Within SOGGA, Pd6Cu6In2Sn (C2/m) (remark: doubtful: it includes the strain energy of another functional's geometry) is found to have a mixing energy relative to Pd2Cu2Sn and Pd2Cu2In in the C2/m structure of 0.484 meV per atom.